DFT results

Q: What does HSE06 give for MgY2Ag (Fm-3m)?
A: The elastic constant C44 is 35.32 GPa, the Poisson's ratio (Hill average) is 0.290, the longitudinal speed of sound in a polycrystal is 4.169 km/s, the transverse speed of sound in a polycrystal is 2.269 km/s and the elastic Debye temperature is 254.5 K.

Task: estimate the PBEsol result for Cd3SSeTe (P3m1, #156).
Answer: elastic constant C44 12.70 GPa, Poisson's ratio (Hill average) 0.363, longitudinal speed of sound in a polycrystal 3.540 km/s, transverse speed of sound in a polycrystal 1.640 km/s and elastic Debye temperature 179.3 K

Task: estimate the MACE-MPA-0 (machine-learned potential) result for LaTa2Ge2 (I4/mmm, #139).
Answer: elastic constant C44 81.87 GPa and Poisson's ratio (Hill average) 0.331

Q: What does MACE-MPA-0 (machine-learned potential) give for W5Fe (P4/mmm, #123)?
A: The elastic constant C44 is 108.3 GPa, the Poisson's ratio (Hill average) is 0.338, the longitudinal speed of sound in a polycrystal is 5.208 km/s, the transverse speed of sound in a polycrystal is 2.579 km/s and the elastic Debye temperature is 347.5 K.